Nb3Ag2 (I4/mmm); r2SCAN+rVV10; rigidity modulus 62 GPa; Young's modulus E 164 GPa
Cs2SrPuCl6 (Pmmn); r2SCAN+U; net magnetization 0.19 T
ScAuGa2 (Cmcm); r²SCAN; Fermi-level DOS including spin-orbit effects 0.40 per eV per atom
K2BiInO4 (P2/m); r²SCAN; electron effective mass along b 0.42 m0; electron m* at 2° relative to the a axis 0.45 m0; electron effective mass at 2° from c* 1.6 m0
Ga3AlP2Sb2 (R3m), -1.2% uniaxial deformation along [11-20]; CAM-B3LYP+SOC; calculated band-gap energy 2.49 eV
orthorhombic Ti3B4 (001) contact on sillenite-type Bi12SiO20 (100); r2SCAN+rVV10 with HSE06 band edges (remark: this method failed a lab check: a barrier's change between two metals on one substrate); φBp 3.18 eV
NaInGeTe4 (I-4); r2SCAN+rVV10; average atomic basin volume of sodium from Bader analysis 11.2 Å3; average atomic basin volume of indium from Bader analysis 24.8 Å3; average atomic basin volume of germanium from Bader analysis 20.0 Å3; average atomic basin volume of tellurium from Bader analysis 47.0 Å3
Sr2Pt4AlGe3 (P-4m2); r²SCAN; N_4d(EF) of Sr in states/(eV·Sr atom) 0.46; N_5d(EF) of Pt in states/(eV·Pt atom) 0.36; N_3p(EF) of Al in states/(eV·Al atom) 0.49; N_4s(EF) of Ge in states/(eV·Ge atom) 0.039; N_4p(EF) of Ge in states/(eV·Ge atom) 0.49
Ba11InSb9 (Iba2); r2SCAN+rVV10; electron density-of-states effective mass 3.5 m0; CB effective density of states at room temperature 1.7e+20 cm⁻³; energy separation between the two lowest conduction bands 0.00 eV; mh* 0.40 m0; DOS effective mass m*_DOS (holes) 0.40 m0; effective DOS Nv (T = 300 K) 6.4e+18 cm⁻³
ilmenite-type calcium metastannate; HSE06; calculated min. direct gap 5.145 eV
Ga4TeSeS2 (Pm); r2SCAN+D3(BJ); volume per atom 24.8 Å^3/atom
Mo2RhPt (Pmm2); r²SCAN; rigidity modulus 161 GPa; Young's modulus E 408 GPa; lateral contraction ratio ν 0.27; ρ_calc 13.8 g/cm3; bulk modulus (K) 294 GPa; universal anisotropy factor AU 0.11
B2CS (I-42d), N-on-S substitution, at the defect's most favorable μ limit; r2SCAN with HSE06 band edges; formation energy E_f of the defect with charge 0 for a Fermi level at the top of the valence band 2.59 eV; formation energy E_f of the defect with charge -1 for a Fermi level at the top of the valence band 2.66 eV
Mn4Co3 (R-3); r²SCAN; rigidity modulus 105 GPa; Young's modulus E 260 GPa
ordered Cs0.75Rb0.25Br (I4/mmm), neutral native Br interstitial, periodic cell with 32 atoms; DD-RSH-CAM; calculated ε(lowest unoccupied) − ε(highest occupied) 4.102 eV; total spin moment per cell 1 μ_B; maximum spin magnetic moment on a single atom 0.435 μ_B
Sr19In8N7 (Fm-3m); r2SCAN+rVV10; rigidity modulus 26.8 GPa; Young's modulus E 66.3 GPa; lateral contraction ratio ν 0.23; ρ_calc 4.73 g/cm3; bulk modulus (K) 41.7 GPa; universal anisotropy factor AU 0.00
Ti2S3Se (C2/m); rev-vdW-DF2; ⟨dNN⟩ (Ti site, 6-fold coordination) 2.454 angstrom
L10 TiIr; PBEsol+DMFT; largest persistent d-electron local moment in the paramagnet 0.148 μ_B; maximum equal-time d-shell moment 1.574 μ_B; m*/m_band 1.124
B3 BeTe (100) deposited on tetragonal MgF2 (100); r2SCAN+rVV10 with HSE06 band edges; VBO (film − the substrate) 7.25 eV; CBO (film − the substrate) 0.00 eV
Ti3GeO8 (C222), interstitial Ti; r2SCAN with HSE06 band edges (remark: further charges may be stable); N_unpaired (q = +4) 0.00; N_unpaired (q = +3) 1; N_unpaired (q = +2) 0.00
Cu2MnGaS4 (I-42m); r²SCAN; S c-axis RMS displacement at 298 K 0.099 angstrom; square root of the mean-square displacement (MSD) of S along an axis normal to c at 298 K 0.099 angstrom
PbB2O4 (lead metaborate) (P21/c), neutral O vacancy, oxygen chemical potential at its upper limit; r²SCAN; defect formation energy 5.85 eV
trirutile zinc antimonate, Zn vacancy; r2SCAN with HSE06 band edges (remark: further charges may be stable); N_unpaired (q = +2) 0.00; N_unpaired (q = -1) 1; N_unpaired (q = -2) 0.00
Nb2WZn (P4/mmm); r²SCAN; mean density of states in a window of roughly ±0.4 eV centred on EF 0.505 states/eV per atom
PtAlTeO6 (P42nm); r²SCAN; abs. cross section per particle volume (small sphere in water, 400–700 nm) 7.3 μm²/μm³; abs. cross section per particle volume (small sphere in water, 700–1350 nm) 17 μm²/μm³
film of α-CaF2 (111) on tetragonal WSi2 (110); r2SCAN+rVV10 (remark: this method missed its lab check); ion-clamped dielectric constant of the film perpendicular to its plane 2.21
alpha-PbAlO(BO3); B3LYP; formation energy -2.56 eV/atom
SrPdSnSi2 (I4mm); r²SCAN; avg. Im ε_inter for λ from 800 to 2500 nm 26
PdSe6I2 (P-1), isolated sheet, 4-layer-thick film; HSE06+D3; mean nearest-neighbour (NN) spacing 2.412 angstrom; distance between the outermost atomic planes 24.30 angstrom; average interlayer spacing 6.721 angstrom
Ni15GaSb4 (P4/mmm); r²SCAN; number of electrons in occupied 3d states per Ni atom 8.9; occupied Ni 3d band center relative to the Fermi level -2.05 eV; number of electrons in occupied 4s states per Ga atom 1.3; occupied Ga 4s band center relative to the Fermi level -7.55 eV; number of electrons in occupied 4p states per Ga atom 2.5; occupied Ga 4p band center relative to the Fermi level -4.32 eV
Ga2AlAs3 (F222), same cell size and shape as Ga2AlSb3; r2SCAN-L; mean density of states in a window of roughly ±0.2 eV centred on EF 0.404 states/eV per atom
CaCu4O6 (P-1); r2SCAN+U+rVV10; volume per atom 11.8 Å^3/atom